{"formula": "Ag4CuAl5", "sg": "P-6m2", "xc": "PET-MAD-S 1.6 (machine-learned potential)", "unit-cell volume (Z = 1) [Å³]": 159.3}
{"formula": "Be2(BO3)Br", "sg": "C2", "xc": "r²SCAN+rVV10", "unit-cell volume (Z = 2) [Å³]": 185.8, "volume per atom [Å³]": 13.27}
{"formula": "tetragonal BaCoS2", "xc": "r²SCAN+rVV10", "unit-cell volume (8 atoms) [Å³]": 176.7, "volume per atom [Å³]": 22.09}
{"formula": "NaAuGe", "sg": "Imm2", "xc": "r2SCAN", "unit-cell volume [Å³]": 241.7, "number of formula units Z": 4}
{"formula": "Ag3Hg2GaO2", "sg": "P-3m1", "xc": "r2SCAN", "unit-cell volume [Å³]": 125.6, "number of formula units Z": 1}
{"formula": "CaAu2Al", "sg": "P6_3/mmc", "xc": "PET-OMat-S (machine-learned potential)", "unit-cell volume (8 atoms) [Å³]": 169.9}
{"formula": "Ta3Mg", "sg": "P4/mmm", "xc": "r²SCAN+SOC", "unit-cell volume (Z = 1) [Å³]": 74.15}
{"formula": "LaInSiSn", "sg": "Pmmm", "xc": "PBEsol", "unit-cell volume (4 atoms) [Å³]": 95.62, "volume per atom [Å³]": 23.91}
{"formula": "SiSnBi", "sg": "Cm", "xc": "r2SCAN", "unit-cell volume [Å³]": 159.3, "number of atoms in the cell": 6}
{"formula": "ordered Al0.75In0.25Te0.25Se0.375S0.375", "sg": "P3m1", "xc": "MACE-MPA-0+D3(BJ) (machine-learned potential)", "unit-cell volume (16 atoms) [Å³]": 422.8}
{"formula": "Th2SeS2", "sg": "C2/m", "xc": "r2SCAN", "unit-cell volume (20 atoms) [Å³]": 573.4}
{"formula": "Ti2FeRu", "sg": "Fm-3m", "xc": "r2SCAN", "unit-cell volume (16 atoms) [Å³]": 217.8}
{"formula": "MgCdZnSe2S", "sg": "P1", "xc": "r2SCAN", "unit-cell volume [Å³]": 295.7, "number of atoms in the cell": 12, "volume per atom [Å³]": 24.64}
{"formula": "RbInCuN2", "sg": "P-4m2", "xc": "SevenNet-0 (machine-learned potential)", "unit-cell volume [Å³]": 98.41, "number of atoms in the cell": 5}
{"formula": "scandium sesquioxide", "sg": "R-3c", "xc": "MACE-MPA-0+D3(BJ) (machine-learned potential)", "unit-cell volume (hexagonal axes, Z = 6) [Å³]": 351.2}
{"formula": "β′-AuZn", "xc": "PBEsol", "unit-cell volume (2 atoms) [Å³]": 30.62}